Computed values

Compound; Symmetry; Method; Remark; Result
La2RuSe; R-3m; SOGGA; -; "conventional cell volume (hexagonal axes) 314.1 Å³; number of formula units Z 3"
Ni4Pt2Si3; Amm2; PBE; -; "conventional cell volume 229.8 Å³; number of formula units Z 2"
CdPb3Se2Te2; C2/m; PBEsol; -; "conventional cell volume (Z = 2) 467.9 Å³; volume per atom 29.24 Å³"
zincblende GeSi; -; PBE; -; "conventional cell volume 179.4 Å³; number of formula units Z 4"
La7Y2; P-62m; r²SCAN; -; "conventional cell volume 334.0 Å³; number of formula units Z 1"
Ir3Pb; Pm-3m; MACE-MPA-0 (machine-learned potential); -; conventional cell volume (4 atoms) 66.28 Å³
wurtzite-stannite Cu2GeS4Zn; Pmn21; r²SCAN+rVV10; -; "conventional cell volume 292.8 Å³; number of atoms in the cell 16"
Cr2Ir3Ti; I41/amd; r²SCAN; -; "conventional cell volume 337.4 Å³; number of atoms in the cell 24; volume per atom 14.06 Å³"
TlHg2PuBr8; P-1; r²SCAN+rVV10; -; "conventional cell volume 407.9 Å³; number of atoms in the cell 12; volume per atom 33.99 Å³"
Ba2NI; R-3m; PBE; -; conventional cell volume (hexagonal axes, Z = 3) 387.1 Å³
FeGaO4; P21/c; PBEsol; not the ground state; "conventional cell volume 113.9 Å³; number of atoms in the cell 12"
HgPbS3Zn; C2; PET-OMAD-S+D3(BJ) (machine-learned potential); -; "conventional cell volume 504.7 Å³; number of atoms in the cell 24; volume per atom 21.03 Å³"